Crystal; Symmetry; Method; Result
In3GaP4; Pmm2; r²SCAN+D3(BJ)-ATM; "volume of the unit cell 192.2 Å³; number of formula units Z 1; volume per atom 24.03 Å³"
Ba2TiSnO6; P4/mmm; PBEsol+U; "volume of the conventional unit cell (10 atoms) 135.6 Å³; volume per atom 13.56 Å³"
MoWS4; P-6m2; PBE+D3(BJ); cell volume V (6 atoms) 104.0 Å³
CH6F6N3P; R-3m; r²SCAN+D4; "conventional cell volume (hexagonal axes, Z = 6) 924.3 Å³; volume per atom 9.062 Å³"